DFT results

Compound & Space group & Functional & Lowest plasma energy ħω_p over all polarisations [eV] & Second-highest principal plasma energy divided by the highest & Solar-weighted absorptance of a planar surface [%] & Luminous transmittance in daylight (10 nm film) [%] & Plasmonic figure of merit −ε′/ε″ at 633 nm & Reflectance at 633 nm [%] \\
\hline
Cu3AlS4 & I-42m & r²SCAN & 3.21 & 1 & 53 & 89 & 0.00 & 12 \\